Simulation summary

tetragonal Sc-Ti-Co-In compound ScTiCoIn in P4mm, tetragonal | PET-OMat-S (machine-learned potential) | unit cell volume 70.38 Å³ | number of atoms in the cell 4
cubic BaCl2 in Fm-3m | DFT (PBEsol) | unit-cell volume (12 atoms) 377.0 Å³ | volume per atom 31.42 Å³
Ni2CuGe4 in R-3m | SevenNet-0 (machine-learned potential) | volume of the unit cell (hexagonal axes) 320.6 Å³ | number of formula units Z 3
hexagonal Lu₂Ni₂I (lutetium nickel iodide) in P6₃/mmc, hexagonal | r2SCAN+rVV10 | cell volume V (Z = 2) 216.9 Å³
cubic potassium auride oxide in Pm3̄m, cubic | DFT (LDA) | cell volume 130.0 Å³ | number of formula units Z 1
TaCo2IrH in P4/mmm | DFT (r2SCAN) | unit-cell volume (5 atoms) 53.60 Å³ | volume per atom 10.72 Å³
face-centered cubic molybdenum | DFT (LDA) | unit cell volume (4 atoms) 60.73 Å³
rhombohedral indium monofluoride in R3m, rhombohedral | optB86b-vdW | unit-cell volume (hexagonal axes, Z = 3) 128.7 Å³
cubic antiperovskite Ba₃OSn | r2SCAN+rVV10 | volume of the conventional unit cell (5 atoms) 160.7 Å³
tetragonal aluminum nitride in P4₂/mnm, tetragonal | TM | cell volume V 86.49 Å³ | number of atoms in the cell 8
orthorhombic Yb₂MoN₄ (ytterbium molybdenum nitride) in Pnma, orthorhombic | DFT (r2SCAN) | cell volume (Z = 4) 409.6 Å³ | volume per atom 14.63 Å³
tetragonal ZrTiCo₂P₂ (zirconium titanium cobalt phosphide) in P4̄m2, tetragonal | DFT (r2SCAN) | conventional cell volume 85.63 Å³ | number of atoms in the cell 6
orthorhombic Ti-Cu-Al compound Ti₂CuAl in Pmmm, orthorhombic | r2SCAN+SOC | unit cell volume 59.97 Å³ | number of formula units Z 1
trigonal Ag₂Ta₆N₅ (silver tantalum nitride) in P3̄m1, trigonal | DFT (LDA) | unit-cell volume 154.8 Å³ | number of atoms in the cell 13
orthorhombic Hf₂ZrN₄ (hafnium zirconium nitride) in Cmcm, orthorhombic | DFT (PBEsol) | cell volume V (Z = 4) 328.2 Å³
W5Mo4 in I4/mmm | EAM (force field) | unit cell volume 285.0 Å³ | number of atoms in the cell 18 | volume per atom 15.83 Å³
orthorhombic Sr₃YScAs₄ (strontium yttrium scandium arsenide) in Pnma, orthorhombic | DFT (r2SCAN) | volume of the unit cell (36 atoms) 1064 Å³ | volume per atom 29.56 Å³
cubic As₂Cl₈O₃Te₂ in P4̄3m, cubic | r2SCAN+rVV10 | cell volume V 871.5 Å³ | number of formula units Z 2
orthorhombic Mn₃Nb₈O₁₆ (manganese niobium oxide) in Pmna, orthorhombic | DFT (r2SCAN) | cell volume 652.9 Å³ | number of atoms in the cell 54 | volume per atom 12.09 Å³
hexagonal tungsten dinitride in P6̄m2, hexagonal | DFT (PBEsol) | cell volume V (3 atoms) 28.25 Å³ | volume per atom 9.415 Å³
perovskite LaNiO₃ in R3̄c, rhombohedral | DFT (PBEsol) | volume of the conventional unit cell (hexagonal axes) 327.9 Å³ | number of formula units Z 6
trigonal LiTiSe₂ (lithium titanium selenide) in P3̄m1, trigonal | DFT (LDA) | volume of the unit cell 68.08 Å³ | number of formula units Z 1 | volume per atom 17.02 Å³
MgZnGa4Se6Te2 in C2 | DFT (r2SCAN) | unit cell volume 744.0 Å³ | number of formula units Z 2 | volume per atom 26.57 Å³
orthorhombic boron nitride in Fmm2, orthorhombic | HSE06+D3 | volume of the unit cell 71.44 Å³ | number of atoms in the cell 8